Calculated properties

Ge₇Pd₁₆V₆ (space group I4̄2m, tetragonal) / GGA-PBE / net moment per formula unit 0.00 μB
CFe₈N (space group Fm3̄m, cubic) / GGA-PBE (remark: another spin order may be lower) / total spin moment 18.47 μB/formula unit
Cl₈NaNpSn₂ (space group P1̄, triclinic) / r2SCAN+U / total magnetic moment per formula unit 4.00 μB
Ta2MoCo (space group Fm-3m) / GGA-PBE / magnetic moment per formula unit 0.95 μB